DFT results

Crystal, Symmetry, Functional, Remark, Result
Ba2GeSe4, P21/m, r2SCAN with spin–orbit coupling, -, "Seebeck coefficient α (undoped, direction of maximum σ, T = 900 K) 336 uV/K; intrinsic Seebeck coefficient along the second most conductive axis at 900 K -828 uV/K; intrinsic thermopower along the third most conductive direction at 900 K 1 uV/K"
InAgSeS, "I212121, orthorhombic", r2SCAN with spin–orbit coupling, "The undoped crystal's own electrons and holes change the coefficient by 10 μV/K or more up to 10¹⁸ per cm³ at 600 K and up to 10¹⁹ at 900 K, and the second set's often at heavier doping and lower temperature too. Those values, of which some even have their sign reversed, hang on the gap, and on giving electrons and holes the same relaxation time. r2SCAN usually makes a gap too narrow. HSE06 gives these bands a gap of 1.23 eV", intrinsic a-axis thermopower at 600 K -440 uV/K; intrinsic a-axis thermopower at 900 K -295 uV/K; Seebeck tensor component Sbb at 600 K without doping -422 uV/K; Seebeck tensor component Sbb at 900 K without doping -286 uV/K; Seebeck coefficient Sc of the undoped material at 600 K -412 uV/K; Seebeck coefficient Sc of the undoped material at 900 K -295 uV/K